Calculated properties

AgTlTe (Pnma, #62) by r2SCAN => softest optical mode frequency at q = 0 (negative if unstable) 21.80 cm^-1, αV/3 (300 K) 28.85 ×10⁻⁶ K⁻¹, macroscopic Grüneisen parameter at 300 K 2.318, Cp at 300 K 78.54 J/(mol K), S_298.15 176.52 J/(mol K) [lab value: standard entropy = 168.8 J/(mol K) (298 K, EMF)]